Compound	Space group	Method	Result
Ga₄AgPt₃Ca₂	P4̄m2	DFT (r2SCAN)	energy above the ground-state hull 25 meV atom⁻¹; cohesive energy per atom 4.34 eV/atom; D(E_F) 0.50 per eV per atom; bare Sommerfeld coefficient 11.8 mJ/(mol K²); density 9.13 g cm⁻³; energy of formation including the spin-orbit interaction -0.783 eV/atom
Ti12ZnAl3	P4/mmm	DFT (r2SCAN)	energy above the ground-state hull 23 meV atom⁻¹; cohesive energy per atom 4.51 eV/atom; D(E_F) 0.91 per eV per atom; bare Sommerfeld coefficient 34.1 mJ/(mol K²); density 4.54 g cm⁻³
Cr₅P₃	P6₃/mcm	DFT (r2SCAN)	energy above the ground-state hull 103 meV atom⁻¹; cohesive energy per atom 3.79 eV/atom; D(E_F) 0.61 per eV per atom; bare Sommerfeld coefficient 11.52 mJ/(mol K²); density 6.15 g cm⁻³
ZnFe₃Nb₂	R3̄m	DFT (r2SCAN)	energy above the ground-state hull 31 meV atom⁻¹; cohesive energy per atom 4.77 eV/atom; D(E_F) 0.77 per eV per atom; bare Sommerfeld coefficient 10.92 mJ/(mol K²); density 8.40 g cm⁻³
Er2Co12P7	P-6	DFT (r2SCAN)	energy above the ground-state hull 1 meV atom⁻¹; D(E_F) 0.39 per eV per atom; bare Sommerfeld coefficient 19.3 mJ/(mol K²); density 8.52 g cm⁻³; net magnetic moment excluding 4f moments 6.63 μB per formula unit
Mo₆W₃V	P2₁/m	DFT (r2SCAN)	energy above the ground-state hull 5 meV atom⁻¹; cohesive energy per atom 6.28 eV/atom; D(E_F) 0.49 per eV per atom; bare Sommerfeld coefficient 11.7 mJ/(mol K²); density 12.64 g cm⁻³; energy of formation including the spin-orbit interaction -0.042 eV/atom
Al₂HfSc₅	Pbam	DFT (r2SCAN)	energy above the ground-state hull 58 meV atom⁻¹; cohesive energy per atom 4.44 eV/atom; D(E_F) 0.81 per eV per atom; bare Sommerfeld coefficient 15.20 mJ/(mol K²); density 4.41 g cm⁻³; energy of formation including the spin-orbit interaction -0.232 eV/atom
Cu₂Ni₅Hf₂	C2/m	DFT (r2SCAN)	energy above the ground-state hull 40 meV atom⁻¹; cohesive energy per atom 5.23 eV/atom; D(E_F) 0.55 per eV per atom; bare Sommerfeld coefficient 11.61 mJ/(mol K²); density 11.27 g cm⁻³; energy of formation including the spin-orbit interaction -0.364 eV/atom
CuNi₂Zr	Pmmn	DFT (r2SCAN)	energy above the ground-state hull 43 meV atom⁻¹; cohesive energy per atom 5.04 eV/atom; D(E_F) 0.48 per eV per atom; bare Sommerfeld coefficient 4.52 mJ/(mol K²); density 8.50 g cm⁻³
AgSrSi	P6̄m2	DFT (r2SCAN)	energy above the ground-state hull 97 meV atom⁻¹; cohesive energy per atom 3.46 eV/atom; D(E_F) 0.58 per eV per atom; bare Sommerfeld coefficient 4.08 mJ/(mol K²); density 4.93 g cm⁻³
Nb₂Ba₃O₅S₂	I4/mmm	DFT (r2SCAN)	energy above the ground-state hull 71 meV atom⁻¹; cohesive energy per atom 6.02 eV/atom; D(E_F) 0.21 per eV per atom; bare Sommerfeld coefficient 6.0 mJ/(mol K²); density 5.86 g cm⁻³
Ru₄Sc₅La	P4/mmm	DFT (r2SCAN)	energy above the ground-state hull 45 meV atom⁻¹; cohesive energy per atom 5.41 eV/atom; D(E_F) 0.73 per eV per atom; bare Sommerfeld coefficient 17.3 mJ/(mol K²); density 6.64 g cm⁻³
SrRh2IrGa4	R-3m	DFT (r2SCAN)	energy above the ground-state hull 88 meV atom⁻¹; cohesive energy per atom 4.51 eV/atom; D(E_F) 0.42 per eV per atom; bare Sommerfeld coefficient 7.84 mJ/(mol K²); density 8.89 g cm⁻³; energy of formation including the spin-orbit interaction -0.603 eV/atom
In₂Zn₂Pd₄Ba₃	P3̄m1	DFT (r2SCAN)	energy above the ground-state hull 118 meV atom⁻¹; cohesive energy per atom 3.28 eV/atom; D(E_F) 0.36 per eV per atom; bare Sommerfeld coefficient 9.5 mJ/(mol K²); density 6.75 g cm⁻³
Sn₃PtLa₂	Pmm2	DFT (r2SCAN)	energy above the ground-state hull 63 meV atom⁻¹; cohesive energy per atom 4.78 eV/atom; D(E_F) 0.45 per eV per atom; bare Sommerfeld coefficient 6.36 mJ/(mol K²); density 8.21 g cm⁻³; energy of formation including the spin-orbit interaction -0.884 eV/atom
Zn₆Au₃Zr	P2₁/m	DFT (r2SCAN)	energy above the ground-state hull 63 meV atom⁻¹; cohesive energy per atom 2.71 eV/atom; D(E_F) 0.33 per eV per atom; bare Sommerfeld coefficient 7.8 mJ/(mol K²); density 10.73 g cm⁻³; energy of formation including the spin-orbit interaction -0.246 eV/atom
Au₆CaGe₂	P4/mmm	DFT (r2SCAN)	energy above the ground-state hull 46 meV atom⁻¹; cohesive energy per atom 3.63 eV/atom; D(E_F) 0.29 per eV per atom; bare Sommerfeld coefficient 6.21 mJ/(mol K²); density 13.15 g cm⁻³; energy of formation including the spin-orbit interaction -0.257 eV/atom
Mn₂SmSi₂	I4/mmm	DFT (r2SCAN)	energy above the ground-state hull 0.0 meV atom⁻¹; D(E_F) 0.67 per eV per atom; bare Sommerfeld coefficient 7.95 mJ/(mol K²); density 6.06 g cm⁻³; net magnetic moment excluding 4f moments 0.00 μB per formula unit
Ga₄Pd₃NiY₂	P4̄m2	DFT (r2SCAN)	energy above the ground-state hull 39 meV atom⁻¹; cohesive energy per atom 4.41 eV/atom; D(E_F) 0.61 per eV per atom; bare Sommerfeld coefficient 14.4 mJ/(mol K²); density 7.78 g cm⁻³
Zn₂Rh₂La₃Si₄	Immm	DFT (r2SCAN)	energy above the ground-state hull 22 meV atom⁻¹; cohesive energy per atom 4.91 eV/atom; D(E_F) 0.51 per eV per atom; bare Sommerfeld coefficient 13.1 mJ/(mol K²); density 6.55 g cm⁻³
Mn2Ir5GeB2	P4/mbm	DFT (r2SCAN)	energy above the ground-state hull 0.0 meV atom⁻¹; cohesive energy per atom 6.27 eV/atom; D(E_F) 0.16 per eV per atom; bare Sommerfeld coefficient 3.9 mJ/(mol K²); density 15.13 g cm⁻³; energy of formation including the spin-orbit interaction -0.409 eV/atom
Pt6CuSn	Fm-3m	DFT (r2SCAN)	energy above the ground-state hull 30 meV atom⁻¹; cohesive energy per atom 5.39 eV/atom; D(E_F) 0.84 per eV per atom; bare Sommerfeld coefficient 15.84 mJ/(mol K²); density 18.22 g cm⁻³; energy of formation including the spin-orbit interaction -0.206 eV/atom
PtRh₄La₂Ge₃	P4̄m2	DFT (r2SCAN)	energy above the ground-state hull 102 meV atom⁻¹; cohesive energy per atom 5.56 eV/atom; D(E_F) 0.56 per eV per atom; bare Sommerfeld coefficient 13.3 mJ/(mol K²); density 9.77 g cm⁻³; energy of formation including the spin-orbit interaction -0.862 eV/atom
RhLa₄Se₃	Cmmm	r2SCAN+rVV10	energy above the ground-state hull 44 meV atom⁻¹; cohesive energy per atom 5.71 eV/atom; D(E_F) 0.69 per eV per atom; bare Sommerfeld coefficient 12.96 mJ/(mol K²); density 6.62 g cm⁻³
ordered Sr₁.₂₅Ca₀.₇₅MnFeO₆	Cm	r2SCAN+U	energy above the ground-state hull 34 meV atom⁻¹; D(E_F) 0.11 per eV per atom; bare Sommerfeld coefficient 2.5 mJ/(mol K²); density 5.22 g cm⁻³
La₂YCBi	P4/mmm	r2SCAN+rVV10	energy above the ground-state hull 99 meV atom⁻¹; cohesive energy per atom 5.26 eV/atom; D(E_F) 0.65 per eV per atom; bare Sommerfeld coefficient 7.65 mJ/(mol K²); density 7.30 g cm⁻³; energy of formation including the spin-orbit interaction -0.634 eV/atom
SnNi₂Mg₆	Immm	DFT (r2SCAN)	energy above the ground-state hull 58 meV atom⁻¹; cohesive energy per atom 2.65 eV/atom; D(E_F) 0.41 per eV per atom; bare Sommerfeld coefficient 8.82 mJ/(mol K²); density 3.69 g cm⁻³; energy of formation including the spin-orbit interaction -0.111 eV/atom
Sr4Pt9Al24	P-1	DFT (r2SCAN)	energy above the ground-state hull 0.0 meV atom⁻¹; cohesive energy per atom 4.76 eV/atom; D(E_F) 0.30 per eV per atom; bare Sommerfeld coefficient 26.3 mJ/(mol K²); density 6.96 g cm⁻³; energy of formation including the spin-orbit interaction -0.855 eV/atom
BiGaMg	Pnma	r2SCAN+rVV10	energy above the ground-state hull 140 meV atom⁻¹; cohesive energy per atom 2.50 eV/atom; D(E_F) 0.17 per eV per atom; bare Sommerfeld coefficient 1.17 mJ/(mol K²); density 6.60 g cm⁻³; energy of formation including the spin-orbit interaction -0.009 eV/atom
CdRbCs₂F₆	Fm3̄m	DFT (r2SCAN)	energy above the ground-state hull 20 meV atom⁻¹; cohesive energy per atom 3.39 eV/atom; D(E_F) 0.56 per eV per atom; bare Sommerfeld coefficient 13.2 mJ/(mol K²); density 4.51 g cm⁻³
Al₃CuPt₄Ca₂	P4̄m2	DFT (r2SCAN)	energy above the ground-state hull 35 meV atom⁻¹; cohesive energy per atom 5.13 eV/atom; D(E_F) 0.36 per eV per atom; bare Sommerfeld coefficient 8.4 mJ/(mol K²); density 9.19 g cm⁻³; energy of formation including the spin-orbit interaction -0.949 eV/atom
Zr₃HfC₃N	R3m	DFT (r2SCAN)	energy above the ground-state hull 6 meV atom⁻¹; cohesive energy per atom 7.68 eV/atom; D(E_F) 0.14 per eV per atom; bare Sommerfeld coefficient 2.72 mJ/(mol K²); density 8.21 g cm⁻³; energy of formation including the spin-orbit interaction -1.297 eV/atom